Computed values

r2SCAN+U gives MnCrO₃ (P1̄, no. 2) an average volume per atom of 10.0 Å³/atom.